Simulation summary

r²SCAN with HSE06 band edges gives the point defect V$_{\mathrm{N}}$ in orthorhombic GaZn$_{2}$O$_{2}$N (Cmc2$_{1}$) (host decomposition products as atomic reservoirs) (remark: further charges may be stable) a formation energy at the VBM for charge state +3 of -1.86 eV, a formation energy at the VBM for charge state +2 of -1.07 eV and a formation energy at the VBM for charge state +1 of -0.58 eV.

r²SCAN+rVV10 with HSE06 band edges predicts that the point defect C$_{\mathrm{Sb}}$ in cubic Ga$_{4}$SbAs$_{3}$ (P$\bar{4}$3m) (at the chemical potential limit most favorable to the defect) has a formation energy at the VBM for charge state 0 of 1.65 eV and a formation energy at the VBM for charge state -1 of 1.68 eV.

r²SCAN with HSE06 band edges gives the point defect Cl$_{\mathrm{O}}$ in trigonal CdMg$_{2}$O$_{3}$ (P$\bar{3}$m1) (Wyckoff position 2d (1/3, 2/3, 0.81), most favorable growth conditions for the defect) (remark: further charges may be stable) a formation energy at the VBM for charge state +1 of 0.11 eV and a formation energy at the VBM for charge state 0 of 3.73 eV.

r²SCAN with HSE06 band edges predicts that the point defect Sc$_{\mathrm{i}}$ in orthorhombic YScO$_{3}$ (yttrium orthoscandate) (Pnma) (at the chemical potential limit most favorable to the defect) (remark: further charges may be stable) has a formation energy at the VBM for charge state +3 of -8.09 eV, a formation energy at the VBM for charge state +2 of -3.85 eV and a formation energy at the VBM for charge state 0 of 6.02 eV.